Calculated properties

We ran r2SCAN+rVV10 on Ti2(PO4)2(SO4) (Pc) and found that its ρ is 3.00 g/cm3, its energy above the convex hull of competing phases is -17 meV/atom and its cohesive energy Ec is 5.74 eV atom⁻¹.
We ran r2SCAN on Ti5P3 (P63/mcm) and found that its ρ is 4.77 g/cm3. Experiment gives it a density of 4.82 g/cm³ (X-ray).
We ran r2SCAN on CsRb2OsO4 (I-4m2) and found that its ρ is 5.46 g/cm3.
We ran r2SCAN+rVV10 on trigonal Cs3Sb2Cl9 (P-3m1) and found that its ρ is 3.55 g/cm3 and its cohesive energy Ec is 3.13 eV atom⁻¹.
We ran r2SCAN+rVV10 on Zr0.59Si0.31La0.1Ox glass (remark: a learned potential made the glass) and found that its mass density is 4.664 g/cm3, its Young modulus is 107.618 GPa, its average cation coordination number is 5.759, its average bond length d_avg is 2.076 Å and its formation energy E_f is -3.444 eV atom⁻¹.
We ran r2SCAN+rVV10 on amorphous Zr51Ta34Al15 oxide (remark: a learned potential made the glass) and found that its mass density is 6.094 g/cm3, its Young modulus is 115.316 GPa, its average cation coordination number is 5.964, its average bond length d_avg is 2.041 Å and its formation energy E_f is -3.357 eV atom⁻¹.
When AlLa3C3 (Pnma) is calculated with r2SCAN, the ρ is 6.13 g/cm3, the energy above the convex hull of competing phases is 187 meV/atom, the cohesive energy Ec is 5.65 eV atom⁻¹ and the total DOS at the Fermi energy is 0.07 per eV per atom.
When VSnO4 (C2/c) is calculated with r2SCAN, the ρ is 4.12 g/cm3, the energy above the convex hull of competing phases is 103 meV/atom and the cohesive energy Ec is 5.33 eV atom⁻¹.
We ran r2SCAN on In9B (P-1) and found that its ρ is 6.92 g/cm3, its cohesive energy Ec is 2.73 eV atom⁻¹ and its total DOS at the Fermi energy is 0.41 per eV per atom.
We ran r2SCAN+rVV10 on Cu3TaPo4 (P-43m) and found that its ρ is 9.10 g/cm3, its energy above the convex hull of competing phases is 10 meV/atom and its cohesive energy Ec is 3.83 eV atom⁻¹.
When La2Co2Al (Immm) is calculated with r2SCAN, the ρ is 6.813 g/cm3, the mean nearest-neighbour distance is 2.644 Å, the a-axis lattice constant is 4.218 Å, the lattice parameter b is 5.779 Å, the c lattice constant is 8.452 Å and the average nearest-neighbor distance at the 10-coordinate Co site is 2.896 Å.
When SnTi2PbO6 (Amm2) is calculated with r2SCAN+U, the ρ is 6.39 g/cm3 and the energy above the convex hull of competing phases is 50 meV/atom.
We ran r2SCAN on InCa6N5 (P63/mcm) (remark: elastically unstable) and found that its ρ is 3.18 g/cm3.
We ran a learned potential on amorphous Al52Si48 oxynitride with 13% N and found that its mass density is 2.657 g/cm3, its atomic number density is 79.177 atoms/nm³ and its average cation coordination number is 4.164.
When Sc3ZnC (Pm-3m) is calculated with r2SCAN, the ρ is 3.89 g/cm3, the energy above the convex hull of competing phases is 9 meV/atom, the cohesive energy Ec is 4.75 eV atom⁻¹ and the total DOS at the Fermi energy is 0.59 per eV per atom.
When h-GaTe is calculated with r2SCAN+rVV10, the ρ is 5.38 g/cm3, the energy above the convex hull of competing phases is -83 meV/atom and the cohesive energy Ec is 3.18 eV atom⁻¹. As measured, GaTe (monoclinic, C2/m) has a density of 5.44 g/cm³.
We ran r2SCAN+rVV10 on Al0.5Ge0.5Ox glass (remark: a learned potential made the glass) and found that its mass density is 3.84 g/cm3.
We ran r2SCAN+rVV10 on Ge–Te–S glass (25 at.% Ge, 27 at.% Te and 48 at.% S) (remark: a learned potential made the glass) and found that its mass density is 3.65 g/cm3.
We ran r2SCAN+rVV10 on Bi4Sb3Cl21 (R3) and found that its ρ is 3.96 g/cm3, its energy above the convex hull of competing phases is 41 meV/atom and its cohesive energy Ec is 2.78 eV atom⁻¹.
We ran r2SCAN+rVV10 on tin zinc indium oxide glass (Sn0.76Zn0.14In0.1O1.81) (remark: a learned potential made the glass) and found that its mass density is 6.63 g/cm3.
We ran r2SCAN+rVV10 on HfSe (P-6m2) and found that its ρ is 11.18 g/cm3, its energy above the convex hull of competing phases is -70 meV/atom, its cohesive energy Ec is 6.07 eV atom⁻¹ and its total DOS at the Fermi energy is 0.06 per eV per atom.
When Ga3Co4Cr (P4/mmm) is calculated with r2SCAN, the ρ is 8.89 g/cm3.
We ran r2SCAN+U on Cu2Ti3VP6O24 (P1) and found that its ρ is 3.33 g/cm3.
We ran r2SCAN+rVV10 on Si0.64Al0.27Ti0.09Ox glass (remark: a learned potential made the glass) and found that its mass density is 2.41 g/cm3.